Calculated properties

Within r2SCAN, Hg4S3Se [Pmn21] is found to have a unit-cell volume (16 atoms) of 430.4 Å³.
Sc<sub>2</sub>InN<sub>3</sub> [I4/mmm] was studied in LDA, where its unit-cell volume equals 137.0 Å³, its number of formula units Z equals 2 and its volume per atom equals 11.42 Å³.
Within r2SCAN+D4, Zn<sub>2</sub>Ge<sub>2</sub>As<sub>3</sub>P [Fmm2] is found to have a unit-cell volume of 690.2 Å³, a number of formula units Z of 4 and a volume per atom of 21.57 Å³.
Within r2SCAN+rVV10, Mo<sub>2</sub>CSi [R-3m] is found to have a unit-cell volume (hexagonal axes) of 154.1 Å³, a number of atoms in the cell of 12 and a volume per atom of 12.84 Å³.
Within PBE, CaAl2Si2-type BaMg2As2 [P-3m1] is found to have a unit-cell volume of 136.9 Å³, a number of atoms in the cell of 5 and a volume per atom of 27.37 Å³.
Within r2SCAN, Ba3Zn3SbAs2H3 [R3] is found to have a unit-cell volume (hexagonal axes, 36 atoms) of 778.3 Å³.
Ca3MgCdAl [I4/mmm] was studied in r2SCAN, where its unit-cell volume (Z = 4) equals 671.6 Å³.
Within PBEsol0, Ag<sub>2</sub>O<sub>3</sub> [Fdd2] is found to have a unit-cell volume of 484.6 Å³ and a number of atoms in the cell of 40.
Within SevenNet-0 (machine-learned potential), RuPt [P4/nmm] is found to have a unit-cell volume (Z = 2) of 58.36 Å³.
Within r2SCAN+U+rVV10, Fe2(SO4)2(OH)2·7H2O [P1] is found to have a unit-cell volume of 329.3 Å³, a number of atoms in the cell of 37 and a volume per atom of 8.900 Å³.
Ag [R-3m] was studied in MEAM (force field), where its unit-cell volume (hexagonal axes, 9 atoms) equals 152.1 Å³.
Cs<sub>4</sub>RbBr<sub>5</sub> [Immm] was studied in HSEsol, where its unit-cell volume equals 908.0 Å³ and its number of formula units Z equals 2.
ZnBeAlPN4 [I-4] was studied in r2SCAN, where its unit-cell volume equals 149.4 Å³ and its number of formula units Z equals 2.
Ta4GaTe3SeS4 [R3m] was studied in r2SCAN, where its unit-cell volume (hexagonal axes) equals 931.9 Å³ and its number of atoms in the cell equals 39.
ordered Mg<sub>0.5</sub>Cd<sub>0.5</sub>Se [I-42d] was studied in PET-OMAD-S (machine-learned potential), where its unit-cell volume equals 434.0 Å³ and its number of atoms in the cell equals 16.
ScBiRu<sub>2</sub>O<sub>6</sub> [R3] was studied in r2SCAN+rVV10, where its unit-cell volume (hexagonal axes) equals 352.7 Å³ and its number of atoms in the cell equals 30.
Within r2SCAN, Sn3Te2Se [R32] is found to have a unit-cell volume (hexagonal axes) of 551.4 Å³ and a number of atoms in the cell of 18.
Within r2SCAN, HfS<sub>2</sub> [P4<sub>2</sub>/nmc] is found to have a unit-cell volume of 122.8 Å³, a number of formula units Z of 2 and a volume per atom of 20.46 Å³.
Within PET-MAD-S 1.6+D3(BJ) (machine-learned potential), cubic CsPbBr<sub>3</sub> is found to have a unit-cell volume (5 atoms) of 205.3 Å³ and a volume per atom of 41.07 Å³.
Ni<sub>2</sub>InSb [Pmma] was studied in PBE, where its unit-cell volume equals 140.9 Å³, its number of formula units Z equals 2 and its volume per atom equals 17.61 Å³.
Within r2SCAN, GdNbO<sub>4</sub> [I4<sub>1</sub>/amd] is found to have a unit-cell volume of 360.7 Å³ and a number of formula units Z of 4.
Within r2SCAN, CdGeO<sub>3</sub> perovskite [Pnma] is found to have a unit-cell volume (Z = 4) of 206.9 Å³.
LaTiTaO<sub>6</sub> [C2] was studied in r2SCAN, where its unit-cell volume equals 462.6 Å³, its number of formula units Z equals 4 and its volume per atom equals 12.85 Å³.
Within PBE, RuCoTi2Si8 [P2/m] is found to have a unit-cell volume (12 atoms) of 183.0 Å³.